r2SCAN predicts that MgIn₂F₈ [C2/m, #12] has a Cv(50 K) of 41 J/(mol K), a Cv(100 K) of 108 J/(mol K), a Cv(200 K) of 192 J/(mol K), a Cv(298 K) of 230 J/(mol K), a Cv(600 K) of 262 J/(mol K) and a Cv(1000 K) of 270 J/(mol K). r2SCAN+rVV10 predicts that CuAl₅Te₈ [C2, #5] has a Cv(50 K) of 134 J/(mol K), a Cv(100 K) of 224 J/(mol K), a Cv(200 K) of 300 J/(mol K), a Cv(298 K) of 325 J/(mol K), a Cv(600 K) of 343 J/(mol K) and a Cv(1000 K) of 347 J/(mol K).